Simulation summary

At the DFT-PBEsol level, Pb2O3 in P21/c shows a cell volume (Z = 4) of 308.6 Å³.